Calculations on aluminum-site carbon in AlO glass (atomic ratio Al:O = 40:60) (avg. over sites) with HSE06 (remark: this method failed its lab check; a learned potential made the glass) yield an effective correlation energy U for charge state 0 of -0.89 eV.
With r2SCAN+rVV10, we obtain for Ti2VS6 [P-1] a μ_V of 0.97 μ_B.
Calculations on B₃AlN₃As [Amm2] (at a pressure of 1.5 GPa) with r2SCAN yield a density of states within about 0.2 eV of the Fermi energy of 0.094 states/eV per atom.
Calculations on a PtZrSi(001) slab [Pnma] (Pt termination above Si) with r2SCAN yield a work function Φ of 4.35 eV.
Calculations on amorphous Ti0.6Hf0.4O1.45N0.36 on 4H-SiC with dielectric-dependent PBE0 (remark: a learned potential made the glass) yield a calculated forbidden gap width of the dielectric of 3.582 eV.
With r2SCAN, we obtain for ThNi [Pnma] a shear modulus of 18.6 GPa, an elastic modulus (E) of 52.0 GPa, a transverse contraction ratio of 0.40, a calculated density of 11.3 g/cm^3, a hydrostatic bulk modulus of 82.3 GPa and a universal elastic anisotropy (AU) of 0.75.
With r2SCAN, we obtain for Co₃MoHf₂ [P6₃/mmc] a net magnetization of 0.00 Bohr magnetons per atom.
Calculations on Ba4ZnGa [P4/mmm] with r2SCAN+rVV10 yield an imaginary part of the interband dielectric function at 0.5 eV of 49, an imaginary part of the interband dielectric function at 0.75 eV of 31, an imaginary part of the interband dielectric function at 1 eV of 25, an imaginary part of the interband dielectric function at 1.25 eV of 20, an imaginary part of the interband dielectric function at 1.5 eV of 14 and an imaginary part of the interband dielectric function at 2 eV of 11.
With r2SCAN+rVV10 with HSE06 band edges, we obtain for orthorhombic CaSO₄ (001) grown on α-CaF₂ (111) a valence band lineup (CaSO₄ measured from CaF₂) of 1.15 eV and a conduction band lineup (CaSO₄ measured from CaF₂) of -0.12 eV.
With r2SCAN + spin-orbit coupling, we obtain for Sc₂CaS₄ [Pnma] an intrinsic carrier density at 900 K of 3.9e+15 cm⁻³.
With r2SCAN with HSE06 band edges, we obtain for a vacant copper site in luzonite Cu₃AsS₄ (Wyckoff position 2a at (0, 0, 0), chemical potentials most favourable to the defect) a midgap formation energy of 0.18 eV.
Calculations on TaNbN2 [Pm] with r2SCAN yield a r.m.s. velocity on the Fermi surface of 6.99 10⁵ m/s, a plasma energy along the a direction of 3.22 eV, a plasma frequency along the b axis of 3.17 eV and an unscreened plasma frequency along c of 3.10 eV.